Simulation summary

triclinic C9H10AgClN6O4 (space group P-1) / r²SCAN+rVV10 / energy above hull (E_hull): 532 meV atom⁻¹ / E_coh: 4.44 eV/atom / D_calc: 2.00 g/cm³
monoclinic zirconium triselenide (ZrSe3) (space group P2_1/m), P substitutional on Se, 2e site (0.04, 0.25, 0.83) / HSE06 hybrid DFT / acceptor ionization energy (−/0): 0.47 eV / (−/0) thermodynamic transition level below the conduction band edge: 0.57 eV
Ag2ZrTe3 (space group C2/m), (40-1) surface, ending in Te over half a plane of Ag and Te, from the bulk band edges / HSE06 hybrid DFT / surface ionization potential: 5.14 eV
orthorhombic AlAg4Ca (space group Cmmm) / r2SCAN meta-GGA / CIE L*: 91 / a*: -3 / b*: 11 / chroma (C*_ab): 12
monoclinic BiBaSbSe2 (space group P2_1/m), non-spin-polarized / r2SCAN meta-GGA / formation energy: -1.09 eV/atom
monoclinic HgPb3Br6 (space group P2_1/m) / r²SCAN+rVV10 / energy above hull (E_hull): 53 meV atom⁻¹ / E_coh: 2.79 eV/atom / D_calc: 6.63 g/cm³ / formation enthalpy with spin-orbit coupling: -0.803 eV/atom
monoclinic LaTaO4 (space group P21/c), Ta vacancy / HSE06 hybrid DFT / (3−/−) thermodynamic transition level above the valence band edge: 2.24 eV / (3−/−) thermodynamic transition level below the conduction band edge: 2.79 eV / (5−/3−) thermodynamic transition level above the valence band edge: 2.32 eV / (5−/3−) thermodynamic transition level below the conduction band edge: 2.71 eV
olivine-type GaYCaO4, at T = 600 K / r2SCAN meta-GGA / frequency ω at which the normalized cumulative κ_L of 100 nm grains reaches 50%: 82 1/cm / frequency ω at which the normalized cumulative κ_L of 100 nm grains reaches 90%: 194 1/cm